r2SCAN+rVV10 gives Rb3AuPo [P63/m, #176] a Fermi-level density of states of 0.24 per eV per atom.
PBEsol+DMFT predicts that Sr3MnN3 [P63/m, #176] (+1% biaxial strain in the (0001) plane, other dimensions held) has a maximum dynamically screened moment of a d shell in the paramagnetic state of 1.741 Bohr magnetons, a maximum short-time (τ = 0) d-shell moment of 2.313 Bohr magnetons and a quasiparticle mass enhancement of 3.068.
r2SCAN+U predicts that Rb2GaPuCl6 [P21/c, #14] has an E_above_hull of 77 meV/atom and a volumetric mass density of 3.54 g cm⁻³.
r2SCAN with HSE06 band edges predicts that a substitutional magnesium impurity at the thallium site in Li5TlO4 [P42/nmc, #137] has a no. of unpaired e⁻ (charge 0) of 1 and a no. of unpaired e⁻ (charge -1) of 0.00.
PBEsol+DMFT predicts that NaPbCoH6 [F-43m] has a maximum dynamically screened moment of a d shell in the paramagnetic state of 0.038 Bohr magnetons and a maximum short-time (τ = 0) d-shell moment of 1.220 Bohr magnetons.
r2SCAN predicts that Ag3PO4 [Pmn21] has an incompressibility of 67 GPa.
r2SCAN shifted to the HSE06 gap predicts that NaZnRhF6 [P-31c, #163] has a long-wavelength index of refraction of 1.55, an electronic contribution to the dielectric constant of 2.40, a real part of the complex refractive index at 589 nm of 1.56, a static electronic birefringence of 0.052, a birefringence (λ = 589 nm) of 0.056 and a Vd of 55.
r2SCAN gives the (110) surface of CeRhZn2 [Cmcm] a surface energy σ of 1.35 J m-2.
r2SCAN + spin-orbit coupling gives holes in ZrTiO4 [P1] a Seebeck coefficient α for a doping density of 1e+18/cm³ at room temperature of 645 uV/K, a Seebeck coefficient α for a doping density of 1e+19/cm³ at room temperature of 447 uV/K, a Seebeck coefficient α for a doping density of 1e+20/cm³ at room temperature of 252 uV/K and a Seebeck coefficient α for a doping density of 1e+21/cm³ at room temperature of 86 uV/K.
r2SCAN shifted to the HSE06 gap gives Tl3PdF6 [I4/m, #87] a long-wavelength index of refraction of 2.05, an electronic contribution to the dielectric constant of 4.19, a real part of the complex refractive index at 589 nm of 2.35, a static electronic birefringence of 0.123, a birefringence (λ = 589 nm) of 0.239 and an energy at which direct absorption first reaches 1 per micrometre of 2.11 eV.
r2SCAN predicts that a substitutional iridium impurity at the indium site in non-crystalline InGaZnO4 (mean over sites, Fermi level at the valence band's top, against fcc Ir and tetragonal In) (remark: the same calculation in HSE06 failed its lab check; a learned potential made the glass) has a formation energy E^f[X^q] at q = +2 of 1.49 eV, a formation energy E^f[X^q] at q = +1 of 2.08 eV, a formation energy E^f[X^q] at q = 0 of 3.48 eV, a formation energy E^f[X^q] at q = -1 of 5.94 eV and a formation energy E^f[X^q] at q = -2 of 8.50 eV.
r2SCAN predicts that LiScSn2O6 [R3, #146] (on the lattice of LiAlSn2O6) has a lowest zone-centre optic mode frequency (negative when imaginary) of 190.8 cm-1, a mean clamped-ion dielectric constant of 3.952, a directionally averaged long-wavelength refractive index of 1.988 and a ne − no of -0.033.
r2SCAN gives HgCdGe2O6 [C2/c] a shortest Ge–O bond length of 1.73 Å, a shortest Hg–O bond length of 2.08 Å and a shortest Cd–O bond length of 2.22 Å.
r2SCAN+rVV10 gives fcc Au (111) on monoclinic BeP2 (110) a closest atomic contact across the interface of 2.33 Å and an interface dipole (ID) of -0.13 eV.
r2SCAN+rVV10 gives C13H18BrClO3 [P21] a ΔEf of -0.27 eV per atom.
r2SCAN gives the (100) surface of YbAu3 [Pmmn] (9.9 Å film) a theoretical Eg of 0.00 eV.
r2SCAN predicts that the Sr2Rh3Ir(10-11) surface [R-3m, #166] (terminated by a half layer of Rh, with Sr beneath) has a surface energy σ of 1.19 J m-2.
r2SCAN gives NbPd6Al [P4/mmm, #123] a real dielectric function ε1(633 nm) of 9.9 and an ε2 at 633 nm of 35.
r2SCAN predicts that HfZrSi [Ima2, #46] has an elastic stiffness constant C44 of 90.0 GPa, an elastic stiffness constant C55 of 123 GPa and an elastic stiffness constant C66 of 123 GPa.
r2SCAN with HSE06 band edges gives interstitial Mo in Mg2Mo3O8 [P63mc] (remark: further charges may be stable) a no. of unpaired e⁻ (charge +5) of 1, a no. of unpaired e⁻ (charge +4) of 2, a no. of unpaired e⁻ (charge +3) of 3 and a no. of unpaired e⁻ (charge +2) of 0.00.
a learned potential, on a structure that the potential relaxed and DFT didn't predicts that Zr3Ti2N6 [R-3m, #166] has a volume of the MLFF-optimized structure without DFT optimization of 11.84 Å^3/atom, a formation energy from a machine-learning potential on its own relaxed structure without DFT relaxation of -1.629 eV per atom and an energy relative to competing phases from a machine-learning potential, on a geometry optimized with the potential but not with DFT of 102 meV/atom.
HSE06 gives the (001) surface of ZnC2O4 [P21/c] (ending in O over O and C, from the bulk band edges) a valence band maximum below the vacuum level of 8.85 eV.
r2SCAN+U gives Sr2CrO4 [Pnma, #62] a depth of the opposite-spin VBM below the overall VBM of 2.14 eV and an energy separation between the spin-up and spin-down conduction band minima of 0.61 eV.
r2SCAN+rVV10 gives a bilayer of Nb2PdTe6 (remark: this method failed a lab check: work of separation) an energy per unit area required to separate the layers of 0.363 J m-2.